formula & symmetry & case & theory & result \\
\hline
Ti5NbC6 & C2/m, no. 12 & neutral V_Ti, Wyckoff position 2a at (0, 0, 0), Ti-rich limit & DFT (r2SCAN) & defect formation enthalpy ΔH_f 6.97 eV \\
Pd12InGa3 & P4/mmm, no. 123 & - & DFT (r2SCAN) & mean atomic volume 15.0 Å³ per atom \\
SrCa3Rh & P-1 & - & DFT (r2SCAN) & elastic stiffness constant C24 -2.6 GPa; elastic stiffness constant C25 -3.7 GPa; elastic stiffness constant C26 1.5 GPa; elastic stiffness constant C34 1.9 GPa; elastic stiffness constant C35 -4.2 GPa; elastic stiffness constant C36 -2.8 GPa \\
AgHg2AlTe4 & I-42m, no. 121 & temperature: 300 & Boltzmann equation in PBEsol & mean κ_L at 300 K (BTE, PBEsol) 1.09 W/mK; smallest eigenvalue of κ_lat (PBEsol, phonon BTE, T = 300 K) 0.93 W/mK; lattice thermal conductivity anisotropy κ_max/κ_min at 300 K (PBEsol, BTE) 1.26; PBEsol-BTE average phonon linewidth normalized by frequency at 300 K 5.00 %; coherence fraction κ_C/κ_L at 300 K (PBEsol, BTE) 7.00 % \\